HoPdIn (space group P-62m)
functional: r2SCAN
mean atoms-in-molecules (AIM) basin volume for Ho: 16.8 Å^3
mean atoms-in-molecules (AIM) basin volume for Pd: 24.3 Å^3
mean atoms-in-molecules (AIM) basin volume for In: 23.0 Å^3

ordered Rb1.5Li0.5USe3 (space group C2/m)
functional: r²SCAN+rVV10
formation energy per atom: -1.56 eV/atom

TiGe3 (space group I4/mmm)
functional: PBEsol
formation energy per atom: -0.13 eV/atom

β-Al1.5In0.5O3/β-Al0.25In0.25Ga1.5O3 on β-Ga2O3(001)
functional: a dielectric-dependent hybrid+SOC
remark: this method failed a lab check: barrier for holes
ΔE_v (β-Al1.5In0.5O3 relative to β-Al0.25In0.25Ga1.5O3): -0.262 eV

KVO(PO4) (space group P212121)
functional: r²SCAN+U
magnetic ordering (Curie) temperature: 3.1 K
mean-field critical temperature: 4.8 K
asymptotic Curie temperature: 4.8 K
magnon bandwidth: 4.8 meV
spin stiffness D: 7.9 meV Å²
exchange stiffness parameter: 0.03 pJ/m

Na3Th2NpN6 (space group C2/m)
functional: r2SCAN
volume: 15.9 Å³/atom

ScI3 (space group P63/m), P63/m symmetry prior to optimization
functional: LDA
computed energy band gap: 1.34 eV

LaMn2Si2B (space group P4/mmm)
functional: r2SCAN
size of the Mn NMR quadrupolar coupling C_Q: 58.7 MHz
max. NQR freq. (Mn): 17.5 MHz
principal EFG component V_zz at the Si site: 3.07 ×10²¹ V/m²
asymmetry parameter of the electric field gradient at Si: 0.00
principal EFG component V_zz at the B site: 1.39 ×10²¹ V/m²
asymmetry parameter of the electric field gradient at B: 0.00

NiMnS4 (space group C2/m)
functional: r²SCAN+rVV10
remark: without LO-TO splitting
highest Γ-point phonon frequency: 377 cm⁻¹

brannerite-type MgV2O6, antisite vanadium on the Mg sublattice
functional: r²SCAN with HSE06 band edges
emission FWHM at 300 K for electron capture in charge state +2: 0.46 eV

KGaCr2O8 (space group C2/m), (11-2) slab, terminated by O over O and 2 O, from the bulk band edges
functional: r2SCAN
surface electron affinity (EA): 5.56 eV

Cr2IrAl2B2 (space group Cmmm)
functional: r2SCAN
R(450 nm): 51 %
R(550 nm): 47 %
R(633 nm): 48 %
R(650 nm): 49 %

LaCe2Fe3Ge9 (space group Fmm2), +1.5% equibiaxial strain in (001), other strain components zero
functional: PBEsol
computed energy band gap: 0.00 eV

amorphous Zr55Co45
functional: r2SCAN
remark: a learned potential made the glass
harmonic phonon specific heat at 100 K: 0.223 J/(g K)
harmonic phonon specific heat at 150 K: 0.271 J/(g K)
harmonic phonon specific heat at 200 K: 0.293 J/(g K)
harmonic phonon specific heat at 250 K: 0.304 J/(g K)
harmonic phonon specific heat at 300 K: 0.310 J/(g K)
harmonic phonon specific heat at 400 K: 0.316 J/(g K)

InScS2 (space group P2)
functional: PBEsol
⟨d_NN⟩ (Sc site, 2-fold coordination): 2.470 angstrom

ZrSi2O6 (space group P-31m)
functional: r2SCAN
formation energy per atom: -3.18 eV/atom